Calculated properties

crystal & space group & method & relative increase in electrical resistivity with temperature at 300 K [% per K] & volume resistivity at 77 K [uOhm cm] & ρ$_{wire}$ (8 nm, 300 K, best of three axes) [uOhm cm] & electronic mean free path λ at T = 300 K weighted by contribution to the current [nm] & Drude lifetime τ$_D$ at T = 300 K [fs] & electronic thermal conductivity from the Wiedemann–Franz law at 300 K [W m-1 K-1] \\
\hline
ThCu2 & P6/mmm & PBEsol+SOC & 0.34 & 6.5 & 41 & 4.6 & 8.0 & 24 \\
CaIn & Pm-3m & r²SCAN & 0.34 & 4.8 & 27 & 6.5 & 5.7 & 35 \\
half-Heusler MgNiSb & F$\bar{4}$3m, No. 216 & PBEsol+SOC & 0.37 & 1.2 & 19 & 13 & 17 & 86 \\
ScRu$_6$P$_4$ & P$\bar{6}$m2, No. 187 & r²SCAN & 0.38 & 6.4 & 33 & 4.9 & 11 & 15 \\
Hf6PtAl2 & P-62m & PBEsol+SOC & 0.34 & 23 & 52 & 1.7 & 3.5 & 7.1 \\
B2 LiAg & - & r²SCAN & 0.36 & 1.5 & 17 & 14 & 11 & 96 \\
LaIn$_2$Ge & P4mm, No. 99 & r²SCAN & 0.35 & 5.9 & 37 & 8.8 & 12 & 25 \\
NbMo$_5$ & Cmmm, No. 65 & r²SCAN & 0.38 & 0.59 & 14 & 15 & 15 & 130 \\
Mo2RhPt & Pmm2 & PBEsol+SOC & 0.38 & 1.3 & 14 & 8.9 & 13 & 66 \\
SrGaSn & P63/mmc & PBEsol+SOC & 0.35 & 11 & 120 & 12 & 22 & 13 \\
ordered Hf$_{0.25}$Ti$_{0.75}$N & Pm$\bar{3}$m, No. 221 & PBEsol+SOC & 0.42 & 1.6 & 22 & 3.7 & 4.7 & 42 \\
cubic Laves phase HfW$_2$ & - & r²SCAN & 0.36 & 1.6 & 31 & 18 & 22 & 69 \\
YCuGe & P63/mmc & r²SCAN & 0.35 & 8.6 & 70 & 12 & 14 & 15 \\
D03 TaW$_3$ & - & r²SCAN & 0.37 & 0.62 & 19 & 22 & 21 & 160 \\
HfGeS & P4/nmm, No. 129 & r²SCAN & 0.37 & 2.8 & 55 & 19 & 24 & 34 \\